r²SCAN gives PtPd2W (P4mm, #99) a wavelength of the dip in reflectivity of 600 nm and a reflectivity at the bottom of the spectral dip of 60 %.
r²SCAN gives CoV7 (I4/mmm, #139) a wavelength of the dip in reflectivity of 440 nm and a reflectivity at the bottom of the spectral dip of 53 %.